Calculated properties

Formula, Space group, Method, Result
PtSc2Ge2, P4/mbm, r2SCAN meta-GGA, absolute value of the nuclear quadrupole coupling constant of germanium 47.5 MHz; highest ν_NQR(Ge) 7.72 MHz
ThBa3Se5S2, Imm2, r²SCAN+rVV10, atomic volume 30.8 Å³/atom